{"compound": "NaHSO₄", "space_group": "P1", "method": "r2SCAN", "volume of the conventional unit cell (7 atoms) [Å³]": 79.17}
{"compound": "CsLuTeSe", "space_group": "R3m", "method": "PBEsol", "volume of the conventional unit cell (hexagonal axes, Z = 3) [Å³]": 398.1}
{"compound": "Ni₃Sb₂O₇", "space_group": "Cmc2₁", "method": "PBE+U", "volume of the conventional unit cell [Å³]": 565.4, "number of atoms in the cell": 48, "volume per atom [Å³]": 11.78}
{"compound": "LuCu₅", "space_group": "P6/mmm", "method": "PBEsol", "volume of the conventional unit cell (6 atoms) [Å³]": 83.96}
{"compound": "Y₂PtAl₃", "space_group": "R3̄m", "method": "BEEF-vdW", "volume of the conventional unit cell (hexagonal axes, 18 atoms) [Å³]": 351.5}
{"compound": "MnCr₂O₄", "space_group": "F4̄3m", "method": "rigid-ion Morse (force field)", "volume of the conventional unit cell (Z = 8) [Å³]": 616.0, "volume per atom [Å³]": 11.00}
{"compound": "NiSe", "space_group": "Fm3̄m", "method": "PBE", "volume of the conventional unit cell [Å³]": 125.5, "number of atoms in the cell": 8}
{"compound": "Sr₂HfSnN₄", "space_group": "C2/m", "method": "PBEsol", "volume of the conventional unit cell (16 atoms) [Å³]": 227.9}
{"compound": "Y₅Al₂N₇", "space_group": "R3̄m", "method": "PET-MAD-S 1.6 (machine-learned potential)", "volume of the conventional unit cell (hexagonal axes, Z = 3) [Å³]": 539.5}
{"compound": "Sr₂GaSbO₆", "space_group": "P2₁/c", "method": "r2SCAN", "volume of the conventional unit cell [Å³]": 244.0, "number of formula units Z": 2}
{"compound": "KLi2CuO2", "space_group": "I4/mmm", "method": "PBEsol", "volume of the conventional unit cell (Z = 2) [Å³]": 152.6}
{"compound": "ReTe₂", "space_group": "R3m", "method": "rev-vdW-DF2", "volume of the conventional unit cell (hexagonal axes) [Å³]": 233.9, "number of atoms in the cell": 9, "volume per atom [Å³]": 25.99}